Task: estimate the DFT-PBEsol result for Al4Sb3Se (Cmmm).
Answer: E_form -0.10 eV/atom

Q: What does r2SCAN+rVV10 give for tetragonal SrWO4(001) with an antiperovskite Sr3BiN(100) overlayer?
A: The separation work is 1.23 J/m², the shortest interatomic distance across the interface is 1.84 Å and the dipole-induced potential shift at the interface is -0.84 eV.

Q: What does r2SCAN+rVV10 give for zircon-type ZrSiO4(110) with a fcc Pt(100) overlayer (remark: this method failed a lab check: work of separation)?
A: The separation work is 1.04 J/m².

Task: estimate the DFT-r2SCAN result for GaZn3Mg4 (R-3m).
Answer: Zn 3d projected DOS at the Fermi level (states/eV per Zn atom) 0.005, Ga 4s projected DOS at the Fermi level (states/eV per Ga atom) 0.067 and Ga 4p projected DOS at the Fermi level (states/eV per Ga atom) 0.47